Simulation summary

1. Fe4Rh (R-3m): r2SCAN with spin–orbit coupling magnetocrystalline anisotropy energy -0.018 meV per magnetic atom, total spin magnetisation (μ₀M_spin) 2.30 T; vs measured: Fe0.8Rh0.2 (alloy): saturation moment per atom = 2.42 μB
2. MgMo2N3 (P63/mmc): DFT (r2SCAN) formation energy per atom -0.77 eV/atom
3. RuCu3Al6 (P3m1, #156): OFR2 density of electronic states g(E) within roughly 0.4 eV on either side of the Fermi level 0.219 states/eV per atom
4. CaGaAsO (P6_3mc, #186), +1.5% shear strain between [0001] and [1-100]: hybrid DFT (HSE06) calculated band-gap energy 2.43 eV
5. Ca2NF (Fd-3m): r2SCAN+D3(BJ)-ATM (remark: doubtful: it includes the strain energy of another functional's geometry) formation energy per atom -2.32 eV/atom
6. SrAgGeNbO6 (R3, #146): DFT (r2SCAN) formation energy per atom -2.27 eV/atom
7. ordered CuAlTe0.5Se1.5 (C2, #5): hybrid DFT (HSE06) calculated band-gap energy 2.12 eV
8. AlNbN2 (P63/mmc): DFT (r2SCAN) total magnetic moment per atom 0.00 Bohr magnetons per atom